MgTi10H8 (Immm) by PBE -> volume of the conventional unit cell (38 atoms) 405.8 Å³
Cu₂SiTeS₂ (Cc, No. 9) by r2SCAN -> volume of the conventional unit cell (24 atoms) 479.7 Å³, volume per atom 19.99 Å³
Li3YAs2 (P-3m1) by r2SCAN -> volume of the conventional unit cell 104.8 Å³, number of atoms in the cell 6
Ti₆FeCo (C2/m, No. 12) by PBEsol -> volume of the conventional unit cell 228.6 Å³, number of atoms in the cell 16
Al₇As₄Sb₃ (R3, No. 146) by HSE06 -> volume of the conventional unit cell (hexagonal axes) 1071 Å³, number of atoms in the cell 42
LiAgCuMnO₄ (Pm, No. 6) by r²SCAN+U -> volume of the conventional unit cell (8 atoms) 85.60 Å³
RhZn₄ (I4/m, No. 87) by r2SCAN -> volume of the conventional unit cell (Z = 2) 136.1 Å³
GaInO₃ (R3̄, No. 148) by r²SCAN+D3(BJ) -> volume of the conventional unit cell (hexagonal axes, 30 atoms) 331.3 Å³
MoOBr₄ (I4, No. 79) by rev-vdW-DF2 -> volume of the conventional unit cell 308.3 Å³, number of formula units Z 2
LiSrBi (P4/nmm, No. 129) by PET-MAD-S 1.6 (machine-learned potential) -> volume of the conventional unit cell 176.3 Å³, number of atoms in the cell 6
Ca₄Sc₃N₅ (Immm, No. 71) by r2SCAN -> volume of the conventional unit cell (Z = 2) 400.6 Å³, volume per atom 16.69 Å³
ScVO3 (Ibca) by r²SCAN+U -> volume of the conventional unit cell (80 atoms) 890.4 Å³, volume per atom 11.13 Å³